With DFT-PBE, we obtain for rhombohedral antimony a unit cell volume (hexagonal axes) of 190.9 Å³ and a number of atoms in the cell of 6. With DFT-HSE06, we obtain for Na2CuP [P63/mmc] a unit cell volume (Z = 2) of 147.7 Å³ and a volume per atom of 18.46 Å³. With DFT-PBEsol, we obtain for AgSbSe [Pnma] a unit cell volume (Z = 4) of 342.0 Å³ and a volume per atom of 28.50 Å³. With PET-OMat-S+D3(BJ) (machine-learned potential), we obtain for B6SbP5 [P31m] a unit cell volume (Z = 1) of 147.9 Å³. Calculations on LaPdTl [P-62m] with DFT-r2SCAN yield a unit cell volume of 221.6 Å³ and a number of formula units Z of 3. With PET-OMat-S (machine-learned potential), we obtain for In3GaS4Te2 [Cm] a unit cell volume of 617.6 Å³ and a number of formula units Z of 2. Calculations on Ca3CrN3 [Cmcm] with DFT-r2SCAN yield a unit cell volume (Z = 4) of 431.8 Å³. With DFT-PBE, we obtain for CsCl-type InRh [Pm-3m] a unit cell volume of 34.36 Å³ and a number of atoms in the cell of 2.